Computed values

Q: What does PBEsol give for orthorhombic ordered Si0.5Ge0.25Sn0.25 (Pmm2, No. 25)?
A: The unit cell volume (4 atoms) is 95.61 Å³ and the volume per atom is 23.90 Å³.

Q: What does SevenNet-l3i5 (machine-learned potential) give for rhombohedral RbBe2BO3F2 (R32, No. 155)?
A: The unit cell volume (hexagonal axes, Z = 3) is 355.9 Å³.

Task: estimate the HSE06 result for monoclinic Ag7AuGe2Sb (Cm, No. 8).
Answer: unit cell volume 405.3 Å³ and number of formula units Z 2

Task: estimate the HSE06 result for orthorhombic Ba3GeO (Imma, No. 74).
Answer: volume of the conventional unit cell 619.6 Å³, number of formula units Z 4 and volume per atom 30.98 Å³

Q: What does vdW-DF-cx give for tetragonal K2PdF4 (I4/mmm, No. 139)?
A: The unit cell volume is 241.3 Å³, the number of atoms in the cell is 14 and the volume per atom is 17.23 Å³.

Task: estimate the PET-OMat-S (machine-learned potential) result for tetragonal LaIrGe (I4_1md, No. 109).
Answer: cell volume V (12 atoms) 276.8 Å³ and volume per atom 23.07 Å³

Q: What does PBEsol give for cubic YLu3Ni4Sb4 (P-43m, No. 215)?
A: The volume of the unit cell is 238.5 Å³, the number of atoms in the cell is 12 and the volume per atom is 19.88 Å³.

Task: estimate the optB88-vdW result for tetragonal Ta2Nb5 (I4/mmm, No. 139).
Answer: unit-cell volume (14 atoms) 255.0 Å³ and volume per atom 18.21 Å³

Q: What does LDA give for MnAs (F-43m)?
A: The unit cell volume is 153.5 Å³ and the number of atoms in the cell is 8.

Q: What does PBEsol give for Sn3SeTe2 (P-3m1)?
A: The cell volume (6 atoms) is 176.5 Å³.

Q: What does LDA give for orthorhombic Ta3N5 (Imm2, No. 44)?
A: The cell volume V is 179.0 Å³ and the number of atoms in the cell is 16.

Q: What does vdW-DF2 give for stannite-type Cu2CoSnS4?
A: The cell volume is 346.7 Å³ and the number of atoms in the cell is 16.

Q: What does PBEsol give for tetragonal Ti2NbSi2 (P4/mbm, No. 127)?
A: The conventional cell volume (Z = 2) is 150.4 Å³.

Task: estimate the r2SCAN result for monoclinic Y6O8(O2) (C2/m, No. 12).
Answer: cell volume 860.8 Å³, number of formula units Z 4 and volume per atom 13.45 Å³

Task: estimate the r2SCAN+SOC result for MgLaPtAu (R3m).
Answer: unit cell volume (hexagonal axes, 12 atoms) 267.9 Å³

Q: What does HSE06 give for Sr5Te4Se (C2/m)?
A: The volume of the conventional unit cell is 723.3 Å³ and the number of atoms in the cell is 20.

Task: estimate the MS1 result for AcHgO6I (P312).
Answer: unit cell volume (9 atoms) 142.5 Å³ and volume per atom 15.84 Å³

Task: estimate the r2SCAN+rVV10 result for Ta3ZrW2C3 (P3m1).
Answer: unit cell volume 123.5 Å³ and number of formula units Z 1

Q: What does r2SCAN give for triclinic Li2IrTeSe5 (P-1, No. 2)?
A: The cell volume V (Z = 2) is 395.5 Å³.

Task: estimate the Buckingham (force field) result for TiO2-II.
Answer: unit cell volume 120.1 Å³ and number of formula units Z 4

Q: What does PBEsol give for hexagonal HfZrSbAs (P6_3mc, No. 186)?
A: The cell volume V is 171.1 Å³ and the number of formula units Z is 2.

Q: What does PBEsol give for trigonal Nb3Ru2Mo4 (P-3m1, No. 164)?
A: The volume of the unit cell (9 atoms) is 139.8 Å³.

Q: What does r2SCAN give for tetragonal Hg2SnS4 (I-4, No. 82)?
A: The unit cell volume is 362.0 Å³ and the number of atoms in the cell is 14.

Q: What does optB88-vdW give for cubic RhCu (Pm-3m, No. 221)?
A: The cell volume V (2 atoms) is 26.49 Å³ and the volume per atom is 13.25 Å³.